Within MS-PBEl, rhombohedral Ir₂Co₅ in #166 is found to have a DOS within ~0.4 eV of E_F of 0.963 states/eV per atom, a near-E_F spin polarization of -41.01 % and a maximum site-projected spin moment of 1.938 μ_B.
Within r2SCAN, monoclinic Y₂Au₆In in #12 is found to have a lightness (L*) of 80, a CIE 1976 a* coordinate of 1, a b* (CIELAB color) of 7 and a chroma C* of 7.